Calculated properties

We ran r²SCAN on Sn₃Rh₂NiMg₃ (P6̄2m, #189) and found that its width of hyperbolic range is 0.00 eV and its mean interband ε2 from 800 to 2500 nm is 47.
We ran r²SCAN on CuSbF6 (R-3) and found that its volume is 14.9 Å³ per atom.